Simulation summary

RaNiH6 in R-3m | r²SCAN shifted to the HSE06 gap | onset of direct absorption at 1 per μm 3.60 eV | calculated onset above band gap 0.17 eV | onset of direct absorption at 10 per μm 3.76 eV | direct absorption at 589 nm 0.00 per μm | efficiency of an ideal solar cell 0.5 μm thick by direct absorption 0.8 %
PbCo(SeO3)2 in Pna21 | r²SCAN+U shifted to the HSE06 gap | onset of direct absorption at 1 per μm 4.33 eV | calculated onset above band gap 0.30 eV | onset of direct absorption at 10 per μm 5.01 eV | direct absorption at 589 nm 0.00 per μm | efficiency of an ideal solar cell 0.5 μm thick by direct absorption 0.0 %
monoclinic C7H7MgNO6 in C2/c | r²SCAN+rVV10 shifted to the HSE06 gap | onset of direct absorption at 1 per μm 5.01 eV | calculated onset above band gap 0.10 eV | onset of direct absorption at 10 per μm 5.15 eV | direct absorption at 589 nm 0.00 per μm | efficiency of an ideal solar cell 0.5 μm thick by direct absorption 0.0 %
triclinic Ag2Pd(SO4)2 in P-1 | r²SCAN shifted to the HSE06 gap | onset of direct absorption at 1 per μm 3.34 eV | calculated onset above band gap 0.12 eV | onset of direct absorption at 10 per μm 3.45 eV | direct absorption at 589 nm 0.00 per μm | efficiency of an ideal solar cell 0.5 μm thick by direct absorption 2.0 %